Crystal	Space group	Case	Theory	Cubic-to-harmonic force ratio in percent at classical thermal displacements	Percentage contribution of four-phonon processes to the scattering of heat-carrying phonons	Percentage contribution of tunneling to thermal conductivity
rhombohedral Cu3NbTeSe3	R3m	T = 300 K	DFT-r2SCAN	20	9	1